Calculated properties

Crystal, Space group, Functional, Plasma frequency [eV], Rms Fermi velocity [×10⁵ m/s], Resistivity times mean free path [×10⁻¹⁶ Ω m²], Lowest plasma frequency [eV], Highest plasma frequency [eV], Resistivity times mean free path along best axis [×10⁻¹⁶ Ω m²]
SrNiIn2, Cmcm, DFT (r2SCAN), 4.22, 5.51, 15.7, 3.16, 4.87, 11.9